Calculated properties

magnesium cadmium tin arsenide MgCdSn₂As₄ [I-4]
functional: r2SCAN and r2SCAN+rVV10
highest polar longitudinal frequency: 299 cm-1

Cu3(PO4)2 [P-1]
functional: r2SCAN and HSE06
highest polar longitudinal frequency: 1204 cm-1

La₂GeWO₈ [I-4]
functional: r2SCAN
highest polar longitudinal frequency: 876 cm-1

CrOCl [Pmmn]
functional: r2SCAN+U+rVV10 and HSE06
highest polar longitudinal frequency: 699 cm-1

bismuth tin telluride Bi₂Sn₃Te₆ [R-3m]
functional: r2SCAN and r2SCAN+rVV10
highest polar longitudinal frequency: 141 cm-1

CaSc2O4 [Pnma]
functional: r2SCAN
highest polar longitudinal frequency: 716 cm-1

TiBaTeO₆ [P312]
functional: r2SCAN
highest polar longitudinal frequency: 723 cm-1

cesium silver oxide CsAgO [I4/mmm]
functional: r2SCAN and r2SCAN+rVV10
highest polar longitudinal frequency: 545 cm-1

AgInHfS4 [Imma]
functional: r2SCAN
highest polar longitudinal frequency: 348 cm-1

Li₂NaBP₂O₈ [P-1]
functional: r2SCAN
highest polar longitudinal frequency: 1286 cm-1

BaSrMnS3 [Pnma]
functional: r2SCAN+rVV10 and HSE06
highest polar longitudinal frequency: 346 cm-1

zinc manganese iridium oxide ZnMnIrO₆ [P-31c]
functional: r2SCAN+U and HSE06
highest polar longitudinal frequency: 706 cm-1

Al₁₁O₁₅N [P1]
functional: r2SCAN
highest polar longitudinal frequency: 981 cm-1

bismuth copper sulfide Bi₅CuS₈ [C2]
functional: r2SCAN
highest polar longitudinal frequency: 316 cm-1

ilmenite NaSbO₃ [R-3]
functional: r2SCAN
highest polar longitudinal frequency: 693 cm-1

CaFe₂O₇B₂ [R32]
functional: r2SCAN+U and HSE06
highest polar longitudinal frequency: 1372 cm-1

barium erbium nickel oxide BaEr₂NiO₅ [Immm]
functional: r2SCAN+U and HSE06
highest polar longitudinal frequency: 827 cm-1

stillwellite-type PrGeBO5 [P31]
functional: r2SCAN
highest polar longitudinal frequency: 1110 cm-1

FeSeO₄ [Cmcm]
functional: r2SCAN+U and HSE06
highest polar longitudinal frequency: 943 cm-1

CaSb₂F₁₂ [C2]
functional: r2SCAN and r2SCAN+rVV10
highest polar longitudinal frequency: 724 cm-1

potassium iron molybdenum oxide KFeMo₂O₈ [C2/c]
functional: r2SCAN+U and HSE06
highest polar longitudinal frequency: 981 cm-1

potassium samarium palladium oxide KSmPdO₃ [C2/m]
functional: r2SCAN
highest polar longitudinal frequency: 748 cm-1